{"compound": "MgZnTe2", "space_group": "Pmn21", "method": "r2SCAN+rVV10 and r2SCAN", "maximum thickness-shear-mode (TSM) coupling coefficient k² [%]": 0.5, "largest effective transverse piezoelectric coefficient of a clamped film [C/m2]": 0.12, "(e_31,f²/ε)_max [GPa]": 0.19}
{"compound": "Al2Se3", "space_group": "Cc", "method": "r²SCAN", "maximum thickness-shear-mode (TSM) coupling coefficient k² [%]": 0.8, "largest effective transverse piezoelectric coefficient of a clamped film [C/m2]": 0.21, "(e_31,f²/ε)_max [GPa]": 0.5}
{"compound": "Ba2TmInSe5", "space_group": "Cmc21", "method": "r2SCAN+rVV10 and r2SCAN", "maximum thickness-shear-mode (TSM) coupling coefficient k² [%]": 0.6, "largest effective transverse piezoelectric coefficient of a clamped film [C/m2]": 0.22, "(e_31,f²/ε)_max [GPa]": 0.45}
{"compound": "AgInGeS4", "space_group": "I-4", "method": "r2SCAN+rVV10 and r2SCAN", "maximum thickness-shear-mode (TSM) coupling coefficient k² [%]": 5.1, "largest effective transverse piezoelectric coefficient of a clamped film [C/m2]": 0.35, "(e_31,f²/ε)_max [GPa]": 1.6}
{"compound": "HP-Bi2O3", "method": "r²SCAN", "maximum thickness-shear-mode (TSM) coupling coefficient k² [%]": 9.8, "largest effective transverse piezoelectric coefficient of a clamped film [C/m2]": 1.42, "(e_31,f²/ε)_max [GPa]": 5.7}
{"compound": "Hf3O3N2", "space_group": "Cmc21", "method": "r²SCAN", "maximum thickness-shear-mode (TSM) coupling coefficient k² [%]": 0.6, "largest effective transverse piezoelectric coefficient of a clamped film [C/m2]": 0.18, "(e_31,f²/ε)_max [GPa]": 0.19}
{"compound": "Bi3(Se2O5)(SeO3)3F", "space_group": "P21", "method": "r²SCAN", "maximum thickness-shear-mode (TSM) coupling coefficient k² [%]": 0.6, "largest effective transverse piezoelectric coefficient of a clamped film [C/m2]": 0.20, "(e_31,f²/ε)_max [GPa]": 0.29}
{"compound": "PtF4", "space_group": "Fdd2", "method": "r²SCAN", "maximum thickness-shear-mode (TSM) coupling coefficient k² [%]": 1.4, "largest effective transverse piezoelectric coefficient of a clamped film [C/m2]": 0.15, "(e_31,f²/ε)_max [GPa]": 0.7}
{"compound": "3R-ZnIn2S4", "method": "r2SCAN+rVV10 and r2SCAN", "maximum thickness-shear-mode (TSM) coupling coefficient k² [%]": 5.1, "largest effective transverse piezoelectric coefficient of a clamped film [C/m2]": 0.22, "(e_31,f²/ε)_max [GPa]": 0.46}
{"compound": "Ti2O2F3", "space_group": "Cc", "method": "r2SCAN+U and HSE06", "maximum thickness-shear-mode (TSM) coupling coefficient k² [%]": 3.3, "largest effective transverse piezoelectric coefficient of a clamped film [C/m2]": 0.70, "(e_31,f²/ε)_max [GPa]": 1.9}
{"compound": "CaLaAl3O7", "space_group": "P21", "method": "r²SCAN", "maximum thickness-shear-mode (TSM) coupling coefficient k² [%]": 6.6, "largest effective transverse piezoelectric coefficient of a clamped film [C/m2]": 0.90, "(e_31,f²/ε)_max [GPa]": 6.9}
{"compound": "gamma-MnS", "space_group": "P63mc", "method": "r2SCAN and HSE06", "maximum thickness-shear-mode (TSM) coupling coefficient k² [%]": 2.4, "largest effective transverse piezoelectric coefficient of a clamped film [C/m2]": 0.30, "(e_31,f²/ε)_max [GPa]": 1.3}
{"compound": "MgCdSeS", "space_group": "P3m1", "method": "r2SCAN+rVV10 and r2SCAN", "maximum thickness-shear-mode (TSM) coupling coefficient k² [%]": 6.1, "largest effective transverse piezoelectric coefficient of a clamped film [C/m2]": 0.43, "(e_31,f²/ε)_max [GPa]": 2.6}
{"compound": "BaSrMgP2", "space_group": "Cmc21", "method": "r2SCAN+rVV10 and r2SCAN", "maximum thickness-shear-mode (TSM) coupling coefficient k² [%]": 7.9, "largest effective transverse piezoelectric coefficient of a clamped film [C/m2]": 0.75, "(e_31,f²/ε)_max [GPa]": 4.2}
{"compound": "BaCaZnBi2", "space_group": "Cmc21", "method": "r2SCAN+rVV10 and r2SCAN", "maximum thickness-shear-mode (TSM) coupling coefficient k² [%]": 5.9, "largest effective transverse piezoelectric coefficient of a clamped film [C/m2]": 0.72, "(e_31,f²/ε)_max [GPa]": 2.5}
{"compound": "Ag2ZnI4", "space_group": "Pmn21", "method": "r2SCAN+rVV10 and r2SCAN", "maximum thickness-shear-mode (TSM) coupling coefficient k² [%]": 5.1, "largest effective transverse piezoelectric coefficient of a clamped film [C/m2]": 0.21, "(e_31,f²/ε)_max [GPa]": 0.79}
{"compound": "Sr3Ga3Ge2SbO14", "space_group": "P321", "method": "r²SCAN", "maximum thickness-shear-mode (TSM) coupling coefficient k² [%]": 3.7, "largest effective transverse piezoelectric coefficient of a clamped film [C/m2]": 0.57, "(e_31,f²/ε)_max [GPa]": 3.3}